Compound  Space group  Method  λ  Share of the total EPC constant due to the three lowest-frequency phonon branches [%]  Superconducting transition temperature [K]  Superconducting critical temperature Tc (anisotropic calculation) [K]  γ (with electron-phonon mass enhancement) [mJ/(K² mol of formula units)]  DOS at EF summed over both spin channels [per eV per atom]
TiTe₄  P4/mcc  r²SCAN  0.28  28  0.00  0.00  4.7  0.31
Zr₂NiAs₂  P6₃/mmc  r²SCAN  0.18  27  0.00  0.00  2.2  0.16